DFT results

| crystal | space group | method | smallest interatomic separation [Å] |
|---|---|---|---|
| monoclinic Y₆CSe₃S₂ | C2/m | r²SCAN | 2.521 |
| LaCu3P2 | C2/m | GGA-PBEsol | 2.292 |
| Ag4Zn | C2/m | r²SCAN | 2.834 |